rev-vdW-DF2 run on TiSn4S8Se2 (space group No. 12) finished: volume of the conventional unit cell (Z = 2) = 690.5 Å³
DFT-PBEsol run on Ge2N2O (space group Cmc21) finished: unit cell volume (Z = 4) = 277.0 Å³
DFT-PBEsol run on eta-AuSn4 (space group No. 68) finished: cell volume = 496.7 Å³, number of formula units Z = 4
PET-OMat-S (machine-learned potential) run on Sc5PdSi4 (space group No. 123) finished: unit-cell volume (10 atoms) = 179.6 Å³
PET-OMAD-S (machine-learned potential) run on SrAlSiH (space group No. 156) finished: unit-cell volume (4 atoms) = 73.48 Å³
DFT-r2SCAN run on PtPb4 (space group P4/nbm) finished: cell volume V (Z = 2) = 275.7 Å³
DFT-HSE06 run on Ca2IrZnC (space group P4/mmm) finished: unit cell volume = 100.3 Å³, number of atoms in the cell = 5
optB88-vdW run on cubic Laves phase cerium dialuminide finished: unit cell volume (Z = 8) = 506.6 Å³, volume per atom = 21.11 Å³
PET-OMat-S (machine-learned potential) run on lithium indium double tungstate (space group No. 3) finished: unit cell volume = 145.8 Å³, number of atoms in the cell = 12
PET-MAD-S 1.6+D3(BJ) (machine-learned potential) run on ScZn3AlO6 (space group No. 160) finished: volume of the unit cell (hexagonal axes) = 365.0 Å³, number of atoms in the cell = 33
DFT-PBE run on VMoNiGa2 (space group No. 64) finished: unit cell volume (40 atoms) = 579.6 Å³
r2SCAN+U run on Cu2HfO4 (space group No. 88) finished: conventional cell volume (Z = 4) = 282.2 Å³
DFT-PBE run on bcc Fe (space group Im-3m) finished: cell volume (2 atoms) = 22.73 Å³, volume per atom = 11.36 Å³
r2SCAN+rVV10 run on K2Ag2SnTe4 (space group No. 42) finished: cell volume (36 atoms) = 1138 Å³
DFT-PBEsol run on TiRuAl2 (space group F-43m) finished: unit-cell volume = 226.4 Å³, number of atoms in the cell = 16
DFT-r2SCAN run on CaAg7Cd4Ge4S16 (space group P1) finished: volume of the unit cell = 754.9 Å³, number of formula units Z = 1
DFT-r2SCAN run on CdCr8Ge3Se16 (space group R3m) finished: cell volume V (hexagonal axes) = 1911 Å³, number of formula units Z = 3
DFT-r2SCAN run on ordered Ge0.5Sn0.25Si0.25O2 (space group No. 2) finished: unit-cell volume = 115.1 Å³, number of atoms in the cell = 12
DFT-HSE06 run on TiMoSiC3 (space group P3m1) finished: unit cell volume (12 atoms) = 143.3 Å³
MACE-MPA-0 (machine-learned potential) run on FeNiAsBr (space group No. 156) finished: cell volume V = 75.14 Å³, number of atoms in the cell = 4, volume per atom = 18.78 Å³
N12 run on NaZn2AlSe4 (space group No. 1) finished: unit cell volume = 388.4 Å³, number of atoms in the cell = 16
PET-MAD-S 1.6 (machine-learned potential) run on HfTaTi2Si4 (space group No. 47) finished: cell volume V (8 atoms) = 124.1 Å³
DFT-PBE run on SnO2 (space group P42/nmc) finished: conventional cell volume (Z = 2) = 72.25 Å³, volume per atom = 12.04 Å³
PET-MAD-S 1.6 (machine-learned potential) run on dilithium oxide (space group No. 224) finished: cell volume (6 atoms) = 70.61 Å³
PW91 run on Heusler ZrCu2Al finished: unit-cell volume = 244.7 Å³, number of atoms in the cell = 16
DFT-r2SCAN run on SrCdOS (space group No. 186) finished: unit cell volume = 172.8 Å³, number of atoms in the cell = 8
DFT-r2SCAN run on Ag2Co2US6 (space group No. 12) finished: unit cell volume (Z = 2) = 400.0 Å³, volume per atom = 18.18 Å³
DFT-PBEsol run on Pt3Ni3Ge4 (space group Cm) finished: cell volume (Z = 2) = 287.7 Å³
DFT-r2SCAN run on zinc aluminum sulfide (space group No. 88) finished: conventional cell volume = 715.7 Å³, number of formula units Z = 4, volume per atom = 25.56 Å³
MACE-MPA-0 (machine-learned potential) run on InScO3 (space group No. 160) finished: unit-cell volume (hexagonal axes, Z = 3) = 198.3 Å³, volume per atom = 13.22 Å³
DFT-PBEsol run on BaCuAs (space group No. 63) finished: unit cell volume = 293.3 Å³, number of formula units Z = 4
SevenNet-l3i5 (machine-learned potential) run on Pb3O4 (space group Pbam) finished: cell volume = 249.2 Å³, number of atoms in the cell = 14